Computed values

When YScO₃ in Ibca (T/K = 600) is calculated with DFT-r2SCAN, the median free path of the heat carriers is 25 nm, the median group velocity v_g of the heat carriers is 3.7 km/s and the median phonon scattering time for heat-carrying modes is 5.8 ps. When Ca3VN3 in Cmcm (at 300 K) is calculated with DFT-r2SCAN, the median free path of the heat carriers is 40 nm, the median group velocity v_g of the heat carriers is 3.9 km/s and the median phonon scattering time for heat-carrying modes is 7.4 ps. When YP₅ in P2₁/m (T/K = 300) is calculated with DFT-r2SCAN, the median free path of the heat carriers is 56 nm, the median group velocity v_g of the heat carriers is 3.2 km/s and the median phonon scattering time for heat-carrying modes is 16 ps. We ran r²SCAN+U on alpha-CrPO4-type SrCo₂Fe(PO₄)₃ (T/K = 600) and found that its median free path of the heat carriers is 15 nm, its median group velocity v_g of the heat carriers is 3.2 km/s and its median phonon scattering time for heat-carrying modes is 3.4 ps. When InGa7N8 in Cm (at 600 K) is calculated with DFT-r2SCAN, the median free path of the heat carriers is 170 nm, the median group velocity v_g of the heat carriers is 3.7 km/s and the median phonon scattering time for heat-carrying modes is 38 ps. We ran DFT-r2SCAN on Sm₂ThS₅ in Pnma (T/K = 600) and found that its median free path of the heat carriers is 17 nm, its median group velocity v_g of the heat carriers is 2.3 km/s and its median phonon scattering time for heat-carrying modes is 6.5 ps. When Rh2O3(II)-type Ga₂O₃ (T/K = 300) is calculated with DFT-r2SCAN, the median free path of the heat carriers is 37 nm, the median group velocity v_g of the heat carriers is 3.9 km/s and the median phonon scattering time for heat-carrying modes is 7.6 ps. We ran r²SCAN+U on BiMnWO6 in Cc (at 600 K) and found that its median free path of the heat carriers is 5.1 nm, its median group velocity v_g of the heat carriers is 1.9 km/s and its median phonon scattering time for heat-carrying modes is 2.6 ps. When ZnAlON in Pca2₁ (T/K = 300) is calculated with DFT-r2SCAN, the median free path of the heat carriers is 39 nm, the median group velocity v_g of the heat carriers is 3.2 km/s and the median phonon scattering time for heat-carrying modes is 15 ps. When CaMg2S3 in P-3m1 (at 300 K) is calculated with DFT-r2SCAN, the median free path of the heat carriers is 13 nm, the median group velocity v_g of the heat carriers is 3.3 km/s and the median phonon scattering time for heat-carrying modes is 4.2 ps. We ran r²SCAN+rVV10 on ordered CdSe₀.₂₅S₀.₇₅ in R3m (T/K = 300) and found that its median free path of the heat carriers is 86 nm, its median group velocity v_g of the heat carriers is 1.8 km/s and its median phonon scattering time for heat-carrying modes is 40 ps. We ran DFT-r2SCAN on YBiO3 in C2/c (at 300 K) and found that its median free path of the heat carriers is 11 nm, its median group velocity v_g of the heat carriers is 1.7 km/s and its median phonon scattering time for heat-carrying modes is 8.7 ps. When Mn₂ZrSnO₆ in R3 (T/K = 300) is calculated with r²SCAN+U, the median free path of the heat carriers is 56 nm, the median group velocity v_g of the heat carriers is 3.4 km/s and the median phonon scattering time for heat-carrying modes is 12 ps. When Mo2GaC MAX phase in P63/mmc (at 600 K) is calculated with DFT-r2SCAN, the median free path of the heat carriers is 5.6 nm, the median group velocity v_g of the heat carriers is 2.5 km/s and the median phonon scattering time for heat-carrying modes is 2.6 ps. When pyrite-type PtAs₂ (T/K = 300) is calculated with DFT-r2SCAN, the median free path of the heat carriers is 180 nm, the median group velocity v_g of the heat carriers is 2.7 km/s and the median phonon scattering time for heat-carrying modes is 58 ps. When CaMnF₆ in R-3 (T/K = 300) is calculated with r²SCAN+U, the median free path of the heat carriers is 8.4 nm, the median group velocity v_g of the heat carriers is 2.4 km/s and the median phonon scattering time for heat-carrying modes is 3.0 ps. We ran DFT-r2SCAN on YSi₃N₅ in P2₁2₁2₁ (T/K = 300) and found that its median free path of the heat carriers is 43 nm, its median group velocity v_g of the heat carriers is 3.9 km/s and its median phonon scattering time for heat-carrying modes is 11 ps. When tetragonal Nb₃Si (T/K = 600) is calculated with DFT-r2SCAN, the median free path of the heat carriers is 30 nm, the median group velocity v_g of the heat carriers is 3.0 km/s and the median phonon scattering time for heat-carrying modes is 10 ps. We ran DFT-r2SCAN on SrCa2S3 in Immm (at 600 K) and found that its median free path of the heat carriers is 17 nm, its median group velocity v_g of the heat carriers is 3.1 km/s and its median phonon scattering time for heat-carrying modes is 5.9 ps. We ran DFT-r2SCAN on BaB₄S₇ in Pmn2₁ (T/K = 300) and found that its median free path of the heat carriers is 100 nm, its median group velocity v_g of the heat carriers is 3.0 km/s and its median phonon scattering time for heat-carrying modes is 23 ps. We ran DFT-r2SCAN on smithsonite (ZnCO3) in R-3c (at 600 K) and found that its median free path of the heat carriers is 5.1 nm, its median group velocity v_g of the heat carriers is 3.2 km/s and its median phonon scattering time for heat-carrying modes is 1.4 ps. We ran r²SCAN+rVV10 on Ag₃TaSe₂S₂ in Cmm2 (T/K = 300) and found that its median free path of the heat carriers is 43 nm, its median group velocity v_g of the heat carriers is 1.4 km/s and its median phonon scattering time for heat-carrying modes is 31 ps. When VW₄Se₁₀ in R3m (T/K = 600) is calculated with r²SCAN+rVV10, the median free path of the heat carriers is 75 nm, the median group velocity v_g of the heat carriers is 2.5 km/s and the median phonon scattering time for heat-carrying modes is 26 ps. When MgPSeS₂ in C2/m (T/K = 300) is calculated with r²SCAN+rVV10, the median free path of the heat carriers is 65 nm, the median group velocity v_g of the heat carriers is 3.1 km/s and the median phonon scattering time for heat-carrying modes is 19 ps. We ran DFT-r2SCAN on PbO₂ in Pnma (T/K = 600) and found that its median free path of the heat carriers is 7.5 nm, its median group velocity v_g of the heat carriers is 2.2 km/s and its median phonon scattering time for heat-carrying modes is 3.6 ps. When gadolinite-(Y) (Y₂Be₂FeSi₂O₁₀) (T/K = 600) is calculated with r²SCAN+U, the median free path of the heat carriers is 17 nm, the median group velocity v_g of the heat carriers is 4.0 km/s and the median phonon scattering time for heat-carrying modes is 3.9 ps. When MgHgSe2 in P-4m2 (at 300 K) is calculated with r²SCAN+rVV10, the median free path of the heat carriers is 6.8 nm, the median group velocity v_g of the heat carriers is 1.9 km/s and the median phonon scattering time for heat-carrying modes is 3.3 ps. We ran DFT-r2SCAN on LaAg2O4 in C2/c (at 300 K) and found that its median free path of the heat carriers is 66 nm, its median group velocity v_g of the heat carriers is 2.4 km/s and its median phonon scattering time for heat-carrying modes is 23 ps. When TiMnRhSi in F-43m (T/K = 600) is calculated with DFT-r2SCAN, the median free path of the heat carriers is 15 nm, the median group velocity v_g of the heat carriers is 3.1 km/s and the median phonon scattering time for heat-carrying modes is 5.6 ps. We ran r²SCAN+U on betaI-Li₂CoSiO₄ (T/K = 300) and found that its median free path of the heat carriers is 79 nm, its median group velocity v_g of the heat carriers is 3.5 km/s and its median phonon scattering time for heat-carrying modes is 20 ps. We ran r²SCAN+U on Mg₅VO₆ in C2/m (T/K = 600) and found that its median free path of the heat carriers is 24 nm, its median group velocity v_g of the heat carriers is 5.4 km/s and its median phonon scattering time for heat-carrying modes is 4.1 ps. We ran DFT-r2SCAN on GaNbO₄ in Pnc2 (T/K = 300) and found that its median free path of the heat carriers is 21 nm, its median group velocity v_g of the heat carriers is 3.3 km/s and its median phonon scattering time for heat-carrying modes is 4.9 ps.